DFT results

LaV₂Si₂C (space group P4/mmm, #123) by PET-OMAD-S (machine-learned potential) -> volume of the unit cell (6 atoms) 89.85 Å³, volume per atom 14.98 Å³
InAl₅PSb₅ (space group P3m1, #156) by PBEsol -> unit cell volume (12 atoms) 340.7 Å³
tantalum(V) oxide (Ta₂O₅) (space group Pmm2, #25) by PBE -> cell volume (14 atoms) 175.0 Å³
TiPd2 (space group I4/mmm) by HSE06 -> volume of the conventional unit cell 90.99 Å³, number of formula units Z 2
V₂PdCu (space group P4/mmm, #123) by HSE06 -> unit-cell volume (4 atoms) 52.22 Å³, volume per atom 13.05 Å³
Ce₆GaS₁₂ (space group R3̄, #148) by r2SCAN+rVV10 -> unit-cell volume (hexagonal axes) 1396 Å³, number of atoms in the cell 57
Pt₂HfO₆ (space group P4₂/mnm, #136) by r2SCAN -> volume of the conventional unit cell (18 atoms) 207.0 Å³, volume per atom 11.50 Å³
niobium gallium carbide (Nb₂GaC) (space group R3̄m, #166) by PBEsol -> unit cell volume (hexagonal axes, 12 atoms) 171.7 Å³